Simulation summary

In3Se2S in C2/m, P-for-S substitution, 1-in-6 replacement by r2SCAN+D3(BJ) (remark: doubtful: the cells may differ in a second way, such as a distortion that only some of them made, so their differences needn't come from the stated change) -> computed maximum bandgap in the neighbourhood of the Fermi energy 0.967 eV
strontium platinum oxide SrPtO3 in Cmcm by PBEsol+D3(BJ)-ATM -> computed maximum bandgap in the neighbourhood of the Fermi energy 0.995 eV, computed gap between the highest occupied and lowest unoccupied levels 0.995 eV
indium gallium aluminum arsenide In2GaAl3As6 in P31m, neutral interstitial H atom, supercell of 36 atoms by optB88-vdW -> computed maximum bandgap in the neighbourhood of the Fermi energy 0.738 eV, computed gap between the highest occupied and lowest unoccupied levels 0.000 eV
Sn2Pt2S7Se in Pm, Cl-for-S substitution (site 7 of 7), 1-in-14 replacement by r2SCAN+D3(BJ) -> computed maximum bandgap in the neighbourhood of the Fermi energy 0.494 eV, computed gap between the highest occupied and lowest unoccupied levels 0.494 eV